Computed values

crystal & symmetry & system & functional & remark & result \\
\hline
Au2CeGa2 & I4/mmm, No. 139 & with the lattice vectors of CeAu2Si2 & OFR2 & - & spin polarisation near the Fermi level 43.53 % \\
BaCo3Pb2 & P6/mmm, No. 191 & - & LDA (VWN) & doubtful & spin polarisation near the Fermi level -15.50 %; largest spin moment on one atom 0.157 μB \\
Cl4NaOOs & C2/m, No. 12 & - & v2-sregTM & doubtful & spin polarisation near the Fermi level -57.26 %; largest spin moment on one atom 0.624 μB \\
CmPt2 & Fd-3m & +1% uniaxial strain along [111] & DFT (PBEsol) & doubtful & spin polarisation near the Fermi level -5.18 % \\